Computed values

* Pb4CdS3Se2 in I4mm: MACE-MPA-0 (machine-learned potential) volume of the unit cell 544.2 Å³, number of atoms in the cell 20
* Cd3CoO5 in #129: r²SCAN+U volume of the unit cell (18 atoms) 245.9 Å³, volume per atom 13.66 Å³
* Hf4C3N in Cmmm: rMS-RPBEl volume of the unit cell (16 atoms) 195.8 Å³, volume per atom 12.24 Å³
* GaAl4N2As3 in I-4m2: HISS volume of the unit cell (Z = 2) 332.0 Å³